Computed values

Crystal  Space group  System  Theory  Result
K2NaCaF6  Fm-3m  at 6 GPa  optB88-vdW  min. optical phonon freq. at Γ (imag. as negative) -111.5 cm^-1
V₃MoS₈  Cm  -  r2SCAN+rVV10  maximum phonon frequency 442 cm^-1; phonon band centre 278 cm^-1; Debye temperature from the mean phonon frequency 534 K; largest frequency gap in the phonon band structure 0 cm^-1; zero-point energy correction 51.7 meV atom⁻¹; cV(298 K) 0.504 J/g·K
CuSiAsS  R3m  -  DFT-r2SCAN  r.m.s. amplitude of thermal vibration of Cu along the c-axis at T = 298 K 0.108 Å; Cu RMS displacement ⊥ c at 298 K 0.114 Å; r.m.s. amplitude of thermal vibration of Si along the c-axis at T = 298 K 0.084 Å; Si RMS displacement ⊥ c at 298 K 0.081 Å; r.m.s. amplitude of thermal vibration of As along the c-axis at T = 298 K 0.080 Å; As RMS displacement ⊥ c at 298 K 0.079 Å
Y₅Rh₄Cu  P4/mmm  -  DFT-r2SCAN  distance between the nearest yttrium and rhodium atoms 2.95 Å; distance between the nearest yttrium and copper atoms 3.01 Å